Calculated properties

* half-Heusler LiMgBi in F-43m, cubic, temperature: 300: r2SCAN meta-GGA lattice thermal conductivity along the most conductive direction at 300 K (BTE, r2SCAN) 7.14 W m⁻¹ K⁻¹, 300 K lattice thermal conductivity (LTC) in the lowest-κ direction from r2SCAN Boltzmann transport calculations 7.14 W m⁻¹ K⁻¹, lattice thermal conductivity anisotropy ratio κ$_{max}$/κ$_{min}$ at 300 K (BTE, r2SCAN) 1.00, directionally averaged lattice thermal conductivity κ$_{l}$ at 300 K for a monoisotopic composition (Peierls–Boltzmann equation, r2SCAN) 7.19 W m⁻¹ K⁻¹, mean relative phonon linewidth at 300 K (BTE, r2SCAN) 2.3 %, phonon MFP at 50% of cumulative κ$_{L}$ at 300 K from the Boltzmann transport equation with r2SCAN 151.0 nm
* delafossite CuRhO$_{2}$ in R-3m, rhombohedral, temperature: 300: r2SCAN meta-GGA lattice thermal conductivity along the most conductive direction at 300 K (BTE, r2SCAN) 81.22 W m⁻¹ K⁻¹, directionally averaged lattice thermal conductivity κ$_{l}$ at 300 K for a monoisotopic composition (Peierls–Boltzmann equation, r2SCAN) 82.62 W m⁻¹ K⁻¹, r2SCAN BTE 4ph share of heat-carrying phonon scattering at T = 300 K 19 %, phonon MFP at 50% of cumulative κ$_{L}$ at 300 K from the Boltzmann transport equation with r2SCAN 111.5 nm
* Ca2AlTaO6 in P21/c, temperature: 300, grain: 20: r2SCAN meta-GGA lattice thermal conductivity along the most conductive direction at 300 K (BTE, r2SCAN) 6.93 W m⁻¹ K⁻¹, directionally averaged lattice thermal conductivity κ$_{l}$ at 300 K for a monoisotopic composition (Peierls–Boltzmann equation, r2SCAN) 6.52 W m⁻¹ K⁻¹, r2SCAN BTE 4ph share of heat-carrying phonon scattering at T = 300 K 6 %, phonon MFP at 50% of cumulative κ$_{L}$ at 300 K from the Boltzmann transport equation with r2SCAN 38.0 nm
* Ag$_{4}$Al$_{3}$Si$_{3}$O$_{12}$Cl in P-43n, cubic, temperature: 300: r2SCAN meta-GGA lattice thermal conductivity along the most conductive direction at 300 K (BTE, r2SCAN) 1.63 W m⁻¹ K⁻¹, directionally averaged lattice thermal conductivity κ$_{l}$ at 300 K for a monoisotopic composition (Peierls–Boltzmann equation, r2SCAN) 1.63 W m⁻¹ K⁻¹, r2SCAN BTE 4ph share of heat-carrying phonon scattering at T = 300 K 12 %, phonon MFP at 50% of cumulative κ$_{L}$ at 300 K from the Boltzmann transport equation with r2SCAN 19.5 nm
* Be2HfF8 in I-4, temperature: 300: r2SCAN meta-GGA lattice thermal conductivity along the most conductive direction at 300 K (BTE, r2SCAN) 8.30 W m⁻¹ K⁻¹, directionally averaged lattice thermal conductivity κ$_{l}$ at 300 K for a monoisotopic composition (Peierls–Boltzmann equation, r2SCAN) 7.74 W m⁻¹ K⁻¹, r2SCAN BTE 4ph share of heat-carrying phonon scattering at T = 300 K 5 %, phonon MFP at 50% of cumulative κ$_{L}$ at 300 K from the Boltzmann transport equation with r2SCAN 60.4 nm
* NaTaO$_{2}$ in R3m, rhombohedral, temperature: 300: r2SCAN meta-GGA lattice thermal conductivity along the most conductive direction at 300 K (BTE, r2SCAN) 55.75 W m⁻¹ K⁻¹, 300 K lattice thermal conductivity (LTC) in the lowest-κ direction from r2SCAN Boltzmann transport calculations 8.44 W m⁻¹ K⁻¹, lattice thermal conductivity anisotropy ratio κ$_{max}$/κ$_{min}$ at 300 K (BTE, r2SCAN) 6.61, directionally averaged lattice thermal conductivity κ$_{l}$ at 300 K for a monoisotopic composition (Peierls–Boltzmann equation, r2SCAN) 40.00 W m⁻¹ K⁻¹, mean relative phonon linewidth at 300 K (BTE, r2SCAN) 0.9 %, fractional contribution of intermode tunnelling to κ$_{ph}$ at T = 300 K from the phonon Boltzmann equation in r2SCAN 0.0 %
* O1-NiO$_{2}$ in P-3m1, trigonal, temperature: 300: r2SCAN+U+rVV10 lattice thermal conductivity along the most conductive direction at 300 K (BTE, r2SCAN) 415.16 W m⁻¹ K⁻¹, lowest directional κ$_{L}$ at 300 K (r2SCAN) 5.39 W m⁻¹ K⁻¹, maximum-to-minimum directional phonon thermal conductivity ratio at 300 K from the r²SCAN functional 77.1, directionally averaged lattice thermal conductivity κ$_{l}$ at 300 K for a monoisotopic composition (Peierls–Boltzmann equation, r2SCAN) 339.57 W m⁻¹ K⁻¹, mean relative phonon linewidth at 300 K (BTE, r2SCAN) 0.2 %, phonon MFP at 50% of cumulative κ$_{L}$ at 300 K from the Boltzmann transport equation with r2SCAN 199.0 nm
* Na2Be2AsP in Pmmn: r2SCAN meta-GGA lattice thermal conductivity along the most conductive direction at 300 K (BTE, r2SCAN) 14.43 W m⁻¹ K⁻¹, phonon MFP at 50% of cumulative κ$_{L}$ at 300 K from the Boltzmann transport equation with r2SCAN 32.8 nm, directionally averaged lattice thermal conductivity κ$_{l}$ at 300 K for a monoisotopic composition (Peierls–Boltzmann equation, r2SCAN) 8.87 W m⁻¹ K⁻¹, r2SCAN BTE 4ph share of heat-carrying phonon scattering at T = 300 K 22 %
* Rb2Se in Pnma, temperature: 300: r2SCAN meta-GGA lattice thermal conductivity along the most conductive direction at 300 K (BTE, r2SCAN) 0.53 W m⁻¹ K⁻¹, 300 K lattice thermal conductivity (LTC) in the lowest-κ direction from r2SCAN Boltzmann transport calculations 0.46 W m⁻¹ K⁻¹, lattice thermal conductivity anisotropy ratio κ$_{max}$/κ$_{min}$ at 300 K (BTE, r2SCAN) 1.15, directionally averaged lattice thermal conductivity κ$_{l}$ at 300 K for a monoisotopic composition (Peierls–Boltzmann equation, r2SCAN) 0.49 W m⁻¹ K⁻¹, mean fractional phonon linewidth ⟨Γ/ω⟩ at T = 300 K from r²SCAN 7.1 %, off-diagonal share of κ$_{lat}$ at 300 K with the r2SCAN meta-GGA 31 %
* chalcopyrite ZnGeP$_{2}$, temperature: 300: r2SCAN meta-GGA lattice thermal conductivity along the most conductive direction at 300 K (BTE, r2SCAN) 41.61 W m⁻¹ K⁻¹, directionally averaged lattice thermal conductivity κ$_{l}$ at 300 K for a monoisotopic composition (Peierls–Boltzmann equation, r2SCAN) 45.16 W m⁻¹ K⁻¹, r2SCAN BTE 4ph share of heat-carrying phonon scattering at T = 300 K 8 %, phonon MFP at 50% of cumulative κ$_{L}$ at 300 K from the Boltzmann transport equation with r2SCAN 501.9 nm
* CuZn$_{2}$GaTe$_{4}$ in I-42m, tetragonal, temperature: 300: r2SCAN meta-GGA lattice thermal conductivity along the most conductive direction at 300 K (BTE, r2SCAN) 12.22 W m⁻¹ K⁻¹, directionally averaged lattice thermal conductivity κ$_{l}$ at 300 K for a monoisotopic composition (Peierls–Boltzmann equation, r2SCAN) 12.48 W m⁻¹ K⁻¹, r2SCAN BTE 4ph share of heat-carrying phonon scattering at T = 300 K 16 %, phonon MFP at 50% of cumulative κ$_{L}$ at 300 K from the Boltzmann transport equation with r2SCAN 177.1 nm
* KZnAs in P-6m2, temperature: 300, grain: 50: r2SCAN meta-GGA lattice thermal conductivity along the most conductive direction at 300 K (BTE, r2SCAN) 5.31 W m⁻¹ K⁻¹, directionally averaged lattice thermal conductivity κ$_{l}$ at 300 K for a monoisotopic composition (Peierls–Boltzmann equation, r2SCAN) 4.10 W m⁻¹ K⁻¹, r2SCAN BTE 4ph share of heat-carrying phonon scattering at T = 300 K 15 %, phonon MFP at 50% of cumulative κ$_{L}$ at 300 K from the Boltzmann transport equation with r2SCAN 23.6 nm, ratio of polycrystalline to single-crystal lattice thermal conductivity for 50 nm grains at 300 K in r2SCAN 62 %
* BaMg$_{2}$Ga$_{2}$N$_{4}$ in P4/m, tetragonal, temperature: 300: r2SCAN meta-GGA lattice thermal conductivity along the most conductive direction at 300 K (BTE, r2SCAN) 12.31 W m⁻¹ K⁻¹, directionally averaged lattice thermal conductivity κ$_{l}$ at 300 K for a monoisotopic composition (Peierls–Boltzmann equation, r2SCAN) 7.78 W m⁻¹ K⁻¹, r2SCAN BTE 4ph share of heat-carrying phonon scattering at T = 300 K 6 %, phonon MFP at 50% of cumulative κ$_{L}$ at 300 K from the Boltzmann transport equation with r2SCAN 55.1 nm
* Cs2CaSiO4 in P21/m, temperature: 300: r2SCAN meta-GGA lattice thermal conductivity along the most conductive direction at 300 K (BTE, r2SCAN) 1.55 W m⁻¹ K⁻¹, directionally averaged lattice thermal conductivity κ$_{l}$ at 300 K for a monoisotopic composition (Peierls–Boltzmann equation, r2SCAN) 1.39 W m⁻¹ K⁻¹, r2SCAN BTE 4ph share of heat-carrying phonon scattering at T = 300 K 14 %, phonon MFP at 50% of cumulative κ$_{L}$ at 300 K from the Boltzmann transport equation with r2SCAN 15.5 nm
* PbAs$_{2}$O$_{6}$ in P-31m, trigonal, temperature: 300: r2SCAN meta-GGA lattice thermal conductivity along the most conductive direction at 300 K (BTE, r2SCAN) 10.47 W m⁻¹ K⁻¹, directionally averaged lattice thermal conductivity κ$_{l}$ at 300 K for a monoisotopic composition (Peierls–Boltzmann equation, r2SCAN) 8.16 W m⁻¹ K⁻¹, r2SCAN BTE 4ph share of heat-carrying phonon scattering at T = 300 K 7 %, phonon MFP at 50% of cumulative κ$_{L}$ at 300 K from the Boltzmann transport equation with r2SCAN 13.1 nm
* Tl2HfSe3 in P21/m, temperature: 300: r2SCAN+rVV10 lattice thermal conductivity along the most conductive direction at 300 K (BTE, r2SCAN) 1.06 W m⁻¹ K⁻¹, 300 K lattice thermal conductivity (LTC) in the lowest-κ direction from r2SCAN Boltzmann transport calculations 0.45 W m⁻¹ K⁻¹, lattice thermal conductivity anisotropy ratio κ$_{max}$/κ$_{min}$ at 300 K (BTE, r2SCAN) 2.37, directionally averaged lattice thermal conductivity κ$_{l}$ at 300 K for a monoisotopic composition (Peierls–Boltzmann equation, r2SCAN) 0.69 W m⁻¹ K⁻¹, mean phonon Γ/ω (r2SCAN+vdW, 300 K) 3.8 %, relative coherence contribution to the lattice thermal conductivity at 300 K (dispersion-corrected r2SCAN) 16 %
* AlTaO4 in Pbcn, temperature: 300: r2SCAN meta-GGA lattice thermal conductivity along the most conductive direction at 300 K (BTE, r2SCAN) 13.71 W m⁻¹ K⁻¹, directionally averaged lattice thermal conductivity κ$_{l}$ at 300 K for a monoisotopic composition (Peierls–Boltzmann equation, r2SCAN) 11.16 W m⁻¹ K⁻¹, r2SCAN BTE 4ph share of heat-carrying phonon scattering at T = 300 K 4 %, phonon MFP at 50% of cumulative κ$_{L}$ at 300 K from the Boltzmann transport equation with r2SCAN 44.0 nm
* RbY(TeO$_{3}$)$_{2}$ in P2$_{1}$/c, monoclinic, temperature: 300: r2SCAN meta-GGA lattice thermal conductivity along the most conductive direction at 300 K (BTE, r2SCAN) 0.96 W m⁻¹ K⁻¹, 300 K lattice thermal conductivity (LTC) in the lowest-κ direction from r2SCAN Boltzmann transport calculations 0.75 W m⁻¹ K⁻¹, lattice thermal conductivity anisotropy ratio κ$_{max}$/κ$_{min}$ at 300 K (BTE, r2SCAN) 1.27, directionally averaged lattice thermal conductivity κ$_{l}$ at 300 K for a monoisotopic composition (Peierls–Boltzmann equation, r2SCAN) 0.83 W m⁻¹ K⁻¹
* Ca$_{3}$Rh(CN)$_{3}$ in P6$_{3}$/m, hexagonal, temperature: 300: r2SCAN meta-GGA lattice thermal conductivity along the most conductive direction at 300 K (BTE, r2SCAN) 2.65 W m⁻¹ K⁻¹, 300 K lattice thermal conductivity (LTC) in the lowest-κ direction from r2SCAN Boltzmann transport calculations 1.52 W m⁻¹ K⁻¹, lattice thermal conductivity anisotropy ratio κ$_{max}$/κ$_{min}$ at 300 K (BTE, r2SCAN) 1.74, directionally averaged lattice thermal conductivity κ$_{l}$ at 300 K for a monoisotopic composition (Peierls–Boltzmann equation, r2SCAN) 1.91 W m⁻¹ K⁻¹, mean fractional phonon linewidth ⟨Γ/ω⟩ at T = 300 K from r²SCAN 4.6 %, off-diagonal share of κ$_{lat}$ at 300 K with the r2SCAN meta-GGA 18 %
* PbZrS3 in Pnma, temperature: 300: r2SCAN meta-GGA lattice thermal conductivity along the most conductive direction at 300 K (BTE, r2SCAN) 1.26 W m⁻¹ K⁻¹, 300 K lattice thermal conductivity (LTC) in the lowest-κ direction from r2SCAN Boltzmann transport calculations 1.13 W m⁻¹ K⁻¹, lattice thermal conductivity anisotropy ratio κ$_{max}$/κ$_{min}$ at 300 K (BTE, r2SCAN) 1.12, directionally averaged lattice thermal conductivity κ$_{l}$ at 300 K for a monoisotopic composition (Peierls–Boltzmann equation, r2SCAN) 1.20 W m⁻¹ K⁻¹, mean fractional phonon linewidth ⟨Γ/ω⟩ at T = 300 K from r²SCAN 6.3 %, off-diagonal share of κ$_{lat}$ at 300 K with the r2SCAN meta-GGA 33 %
* Rb$_{2}$TeO$_{4}$ in P4$_{1}$22, tetragonal, temperature: 300: r2SCAN meta-GGA lattice thermal conductivity along the most conductive direction at 300 K (BTE, r2SCAN) 1.36 W m⁻¹ K⁻¹, directionally averaged lattice thermal conductivity κ$_{l}$ at 300 K for a monoisotopic composition (Peierls–Boltzmann equation, r2SCAN) 0.87 W m⁻¹ K⁻¹, r2SCAN BTE 4ph share of heat-carrying phonon scattering at T = 300 K 10 %, phonon MFP at 50% of cumulative κ$_{L}$ at 300 K from the Boltzmann transport equation with r2SCAN 10.6 nm
* SrGe2P2 in P42mc, temperature: 300: r2SCAN meta-GGA lattice thermal conductivity along the most conductive direction at 300 K (BTE, r2SCAN) 1.55 W m⁻¹ K⁻¹, directionally averaged lattice thermal conductivity κ$_{l}$ at 300 K for a monoisotopic composition (Peierls–Boltzmann equation, r2SCAN) 1.54 W m⁻¹ K⁻¹, r2SCAN BTE 4ph share of heat-carrying phonon scattering at T = 300 K 13 %, phonon MFP at 50% of cumulative κ$_{L}$ at 300 K from the Boltzmann transport equation with r2SCAN 33.9 nm